Computed values

## tetragonal K<sub>2</sub>Na<sub>4</sub>MnCl<sub>8</sub> (I4/mmm)
DFT-PBEsol results
remark: another spin order may be lower
total spin moment per formula unit: 5.00 μB

## orthorhombic Ti<sub>4</sub>C (Pmn2<sub>1</sub>)
DFT-r2SCAN results
total spin moment per formula unit: 0.00 μB

## LiGaSe2 (I4/mcm)
HSE06+D3 results
total spin moment per formula unit: 0.00 μB

## rhombohedral TiBiFeRuO<sub>6</sub> (R3)
DFT-HSE06 results
remark: another spin order may be lower
total spin moment per formula unit: 5.0 μB

## orthorhombic CrAu<sub>2</sub> (Pnma)
DFT-HSE06 results
remark: not the ground state
total spin moment per formula unit: 4.45 μB

## rhombohedral PdFe (R-3m)
revPBE results
total spin moment per formula unit: 3.17 μB

## tetragonal MnFe<sub>8</sub>Co<sub>3</sub>Pt<sub>4</sub> (P4mm)
DFT-HSE06 results
remark: another spin order may be lower
total spin moment per formula unit: 34.52 μB

## B2 NiIn
DFT-r2SCAN results
total spin moment per formula unit: 0.00 μB

## orthorhombic Mg<sub>2</sub>MnGaN<sub>4</sub> (Pmn2<sub>1</sub>)
DFT-HSE06 results
total spin moment per formula unit: 2.0 μB

## tetragonal CrCo<sub>5</sub>Ga<sub>4</sub> (P4/mmm)
DFT-r2SCAN results
total spin moment per formula unit: 4.42 μB

## NbCo6Ti5 (Cmmm)
DFT-r2SCAN results
remark: another spin order may be lower
total spin moment per formula unit: 6.53 μB

## rhombohedral Zn<sub>3</sub>Ga<sub>4</sub> (R-3)
DFT-r2SCAN results
total spin moment per formula unit: 0.00 μB

## Ti2AlC MAX phase (P63/mmc)
vdW-DF-cx results
total spin moment per formula unit: 0.00 μB

## rhombohedral CrSbO<sub>3</sub> (R3c)
PBE+U results
remark: other calculations of this phase find no net moment
total spin moment per formula unit: 3.0 μB

## HfMnGe (P-62m)
HSE12s results
total spin moment per formula unit: 3.05 μB

## Er2NiGe6 (Amm2)
DFT-r2SCAN results
remark: 4f moments left out
total spin moment per formula unit: 0.00 μB